First-principles data

VO (space group Pmmn) by spin-polarised G0W0@HSE06 → onset of empty d states above EC in HSE06-based G0W0 0.43 eV